We ran LDA on hexagonal Pb₃Sr (No. 194) and found that its net moment m per formula unit is 0.00 μ_B. We ran r²SCAN on tetragonal SnCo₄Sc₂Ge (No. 129) (remark: another spin order may be lower) and found that its net moment m per formula unit is 2.13 μ_B. We ran r2SCAN+U+rVV10 on NaFeCl3 (P21/m) and found that its net moment m per formula unit is 0.00 μ_B. When HfZr2VTe8 (C2/m) is calculated with LDA (remark: another spin order may be lower), the net moment m per formula unit is 1.41 μ_B. When layered perovskite distrontium ruthenate (No. 139) is calculated with LDA, the net moment m per formula unit is 0.00 μ_B. When Mo2O6·H2O (P-1) is calculated with r2SCAN+rVV10, the net moment m per formula unit is 0.00 μ_B. When MnSn2O2Cl2 (C2/m) is calculated with LDA (remark: not the ground state), the net moment m per formula unit is 5.00 μ_B. We ran r²SCAN on hexagonal Ru₂WB₅ (No. 187) and found that its net moment m per formula unit is 0.00 μ_B. When rhombohedral CoPb₂TeO₆ (No. 148) is calculated with r2SCAN+U, the net moment m per formula unit is 0.00 μ_B. When rhombohedral As₂Te₂Se (No. 166) is calculated with r2SCAN+rVV10, the net moment m per formula unit is 0.00 μ_B. We ran r2SCAN+rVV10 on Hf2Br3Cl3 (Pmmn) and found that its net moment m per formula unit is 0.00 μ_B. We ran r²SCAN on tetragonal Bi₂AuU (No. 129) and found that its net moment m per formula unit is 0.00 μ_B.